Calculated properties

At the GGA-PBEsol level, TiC [P-6m2] (constrained to the TiN lattice) shows a lowest optical phonon at the zone centre (negative if imaginary) of 412.6 cm⁻¹.
At the r²SCAN level, Na4RaP2 [R-3m] (under uniaxial strain of -2% in the [1-100] direction) shows a lowest optical phonon at the zone centre (negative if imaginary) of 55.27 cm⁻¹.